According to SOGGA, Hf₂S [P6₃/mmc, hexagonal] (+2.25% shear strain between [0001] and [11-20]) has an energy relative to the unstrained cell of 3.198 meV/atom and a shear stress of 2.426 GPa.
According to r2SCAN, wurtzite Si₀.₅Ge₀.₅ (+2.4% biaxial strain in the (0001) plane, other dimensions held) has an energy relative to the unstrained cell of 15.85 meV/atom and a mean in-plane stress, positive in tension of 4.854 GPa.
At the PET-OMat-S (machine-learned potential) level, PbRh₂Cr [I4/mmm, tetragonal] (+1% biaxial strain in the (001) plane) shows an energy relative to the unstrained cell of 1.199 meV/atom and a mean in-plane stress, positive in tension of 1.153 GPa.
According to PBEsol, theta-Al2O3 [C2/m] (+2% biaxial strain in the (001) plane) has an energy relative to the unstrained cell of 9.085 meV/atom and a mean in-plane stress, positive in tension of 7.637 GPa.
According to PET-OMat-S (machine-learned potential), Au₂Lu [P6/mmm, hexagonal] (+3.6% uniaxial strain along [0001], other dimensions held) has an energy relative to the unstrained cell of 8.399 meV/atom and a uniaxial stress, positive in tension of 3.478 GPa.
According to PBEsol, Ga₂SSe₂ [Imm2, orthorhombic] (+2% biaxial strain in the (001) plane) has an energy relative to the unstrained cell of 3.825 meV/atom and a mean in-plane stress, positive in tension of 1.381 GPa.
According to r2SCAN, Mg₂GeO₄ [I4̄2d, tetragonal] (+3% biaxial strain in the (001) plane, other dimensions held) has an energy relative to the unstrained cell of 14.17 meV/atom and a mean in-plane stress, positive in tension of 6.557 GPa.